First-principles data

TmPt2Si (Pnma) was studied in r2SCAN meta-GGA, where its EFG Vzz (Si) equals 1.70 ×10²¹ V/m².
Bi1 K2 Na1 O4 (I4̄, no. 82) was studied in r2SCAN meta-GGA, where its effective mass of electrons equals 0.66 m_0.
A complex of Al on the Hf site and N on the O site (Al_Hf–N_O) in m-HfO₂ was studied in HSE06 hybrid DFT (remark: Al_Hf–N_O(+4) has rearranged away from the named sites), where its defect magnetic moment μ in the q = +4 state equals 0 μB.
Within r²SCAN+rVV10, SrCa2PbS4 (Imma) is found to have a Bader partial charge averaged over Sr sites of 1.52 e, a Bader partial charge averaged over Ca sites of 1.52 e, a Bader partial charge averaged over Pb sites of 1.05 e and a Bader partial charge averaged over S sites of -1.40 e.
Within r2SCAN meta-GGA, CaMn2As2 (P-3m1) is found to have a largest magnetic moment from the spin density integrated over an atomic sphere of 4.05 μB.
Within r2SCAN meta-GGA, Au6 Ba2 Bi1 Ga1 (C2/m, no. 12) is found to have a barium 5p occupation number per atom of 6.0, an occupied Ba 5p band centre relative to EF of -14.03 eV, a gold 5d occupation number per atom of 9.7, an occupied Au 5d band centre relative to EF of -4.51 eV, a gallium 4s occupation number per atom of 1.4 and an occupied Ga 4s band centre relative to EF of -6.91 eV.
Within HSE06+D3, RbAlTe2 (I-42d) is found to have an atomic volume of 34.6 Å³/atom.
In1 P1 S2 Se2 (P4̄, no. 81) was studied in r²SCAN+rVV10, where its ρ_calc equals 3.93 g/cm^3, its E_compound − E_competing phases equals 26 meV/atom and its cohesive energy Ec equals 3.37 eV per atom.
Within r2SCAN meta-GGA, Ag6 Al1 Mg12 (R3̄, no. 148) is found to have an unscreened plasma energy of the conduction electrons of 5.81 eV, a smallest eigenvalue of the unscreened plasma frequency tensor of 5.68 eV, a lowest plasmon energy ħω_pl of 10.06 eV, a plasmonic quality factor −ε1/ε2 at 633 nm of 1.7, a solar absorptance of an opaque sample of 16 % and a visible light transmittance of a 10 nm film of 22 %.
Within r²SCAN+U+rVV10, Cl4 Cr1 Cs2 (I4/mmm, no. 139) is found to have a saturation magnetisation μ_0M_s of 0.22 T and a DOS spin polarization at EF of 100 %.
CAs2O5 (P1) was studied in HSE06 hybrid DFT, where its ε∞ equals 3.17, its real part of the refractive index equals 1.78, its linear birefringence equals 0.203, its sub-bandgap reflectance equals 0.079 and its electronic polarisability equals 11.2 Å³ per formula unit.
Within r2SCAN meta-GGA, O2 Se1 Sm1 Tb1 (P3m1, no. 156) is found to have a me* (DOS) of 0.99 m_0, a conduction band effective density of states Nc at 300 K of 2.5e+19 cm^-3, an energy distance from the lowest conduction band to the next of 2.11 eV, a valence-band hole effective mass of 0.81 m_0, a m*_DOS,h of 1.9 m_0 and an effective DOS Nv (T = 300 K) of 6.8e+19 cm^-3.
Within r²SCAN+U shifted to the HSE06 gap, Fe1 Ge2 O6 Zn1 (C2/c, no. 15) is found to have a n at 589 nm along the indicatrix axis 39° from the crystallographic c axis of 1.95, an index of refraction for b-polarized light (589 nm) of 1.95 and a n(589 nm) at 51° from the a axis of 1.99.
Hg1 Os5 Ti6 (P4/mmm, no. 123) was studied in r2SCAN meta-GGA, where its magnetic moment equals 0.00 Bohr magnetons per atom.
Within r²SCAN+rVV10, Cs2RbAgBr5 (Cmc21) is found to have a cesium 5p occupation number per atom of 6.0, an occupied Cs 5p band centre relative to EF of -7.04 eV, a rubidium 4p occupation number per atom of 6.0, an occupied Rb 4p band centre relative to EF of -9.78 eV, a silver 4d occupation number per atom of 9.6 and an occupied Ag 4d band centre relative to EF of -3.53 eV.
Within r²SCAN+rVV10, Ag1 Br3 Li1 (Cc, no. 9) is found to have a shortest Ag–Br distance of 2.59 angstrom and a shortest Li–Br distance of 2.65 angstrom.